DFT results

crystal	symmetry	functional	calculated absorption onset relative to the band gap [eV]	direct optical absorption onset E_onset at 10 μm⁻¹ [eV]	coefficient of direct absorption for 589 nm light [per μm]	ideal solar cell efficiency for a 0.5 μm thick absorber with direct absorption only [%]
monoclinic Ba2O6RuTl	C2/m	r2SCAN shifted to the HSE06 gap	0.29	2.86	2.1	19.9